Computed values

ZnCd<sub>3</sub>Te<sub>4</sub> (space group P-43m)
functional: PBEsol
cell volume V: 260.4 Å³
number of atoms in the cell: 8

SrMgO4 (space group C2)
functional: AM05
unit cell volume: 147.1 Å³
number of atoms in the cell: 12